compound  functional  manganese 3d occupation number per atom  DOS-weighted average of E − E_VBM over occupied Mn 3d states [eV]  hydrogen 1s occupation number per atom  DOS-weighted average of E − E_VBM over occupied H 1s states [eV]  silicon 3p occupation number per atom  DOS-weighted average of E − E_VBM over occupied Si 3p states [eV]
steedeite (Mn2NaH2Si3BO11)  r²SCAN+U  5.2  -2.36  0.3  -7.54  0.9  -6.09